| Formula | Space group | Case | Theory | Remark | Result |
|---|---|---|---|---|---|
| CrNi6Rh2 | C2/m | - | r²SCAN | - | V_zz at the Cr nucleus 2.07 ×10²¹ V/m²; asymmetry parameter of the electric field gradient at Cr 0.06; Cr quadrupolar coupling magnitude 7.49 MHz; position of the highest-frequency peak in the chromium NQR spectrum 3.75 MHz; V_zz at the Rh nucleus -3.34 ×10²¹ V/m²; asymmetry parameter of the electric field gradient at Rh 0.26 |
| Pd3Cu2In | Cmmm | - | r²SCAN | - | bare conduction-electron plasma energy E_p 5.94 eV; unscreened plasma energy (minimum over polarisation directions) 5.13 eV; plasmonic FOM (−Re ε/Im ε) at 633 nm 0.41; solar absorptance α_s (opaque) 34 %; T_lum (film thickness 10 nm) 28 %; width of the hyperbolic region 0.00 eV |
| Sr5TaN5 | Pbcm | - | r2SCAN shifted to the HSE06 gap | - | n_∞ 2.31; optical permittivity ε_opt 5.33; refractive index n (λ = 589 nm) 2.48; optical birefringence (λ → ∞) 0.039; 589 nm birefringence 0.082; photon energy at which the direct absorption coefficient reaches 1 μm⁻¹ 2.53 eV |
| CdO | I4/mcm | N on the O site (NO), on 1 of 16 sublattice sites | GGA-PBEsol | - | energy of substitution 4.3 eV |
| Sr2Au9Bi | R-3m | - | r²SCAN | - | average QTAIM atomic volume of Sr 18.1 Å3; average QTAIM atomic volume of Au 21.7 Å3; average QTAIM atomic volume of Bi 28.8 Å3 |
| CaAgZn2Al2 | P-3m1 | - | r²SCAN | - | C11 142 GPa; C12 55.8 GPa; C13 28.4 GPa; C33 86.0 GPa; C44 29.1 GPa; C14 -10.8 GPa |
| spinel ZnGa2O4 | - | under biaxial strain of +1.5% in the (001) plane | GGA-PBEsol | - | mean atomic volume 11 Å^3/atom |
| CoIr4 | R-3m | - | r²SCAN | - | closest Co–Ir contact distance 2.59 Å; first-neighbor distance r(Ir–Ir) 2.70 Å |
| MgIrNiGa | F-43m | - | r²SCAN | - | D(E) averaged from about 0.2 eV below to about 0.2 eV above E_F 0.426 states/eV per atom; ⟨v_F⟩ 5.112 10⁵ m/s; Voigt–Reuss–Hill shear modulus 50.15 GPa; isotropic Young's modulus in the Voigt–Reuss–Hill (VRH) scheme 137.0 GPa; single-crystal elastic constant C11 193.1 GPa; single-crystal elastic constant C12 159.4 GPa |
| RuOF2 | Immm | - | r2SCAN+rVV10 and HSE06 | - | optical permittivity ε_opt 13.4; ε_ionic 12.1; RI 3.66; refractive index anisotropy (Δn) 4.229; electronic zero-frequency reflectivity R(0) 0.326; α_e 9.16 Å³ per formula unit |
| CaSn2S4 | Pnma | - | r2SCAN+rVV10 | has imaginary modes; without LO-TO splitting | highest Γ-point phonon frequency 371 cm⁻¹ |
| KAg2IrCl6 | R-3 | - | r2SCAN+rVV10 | - | Cl 3p electron count per atom (filled states) 5.5; occupied Cl 3p band center relative to the valence band maximum -3.34 eV |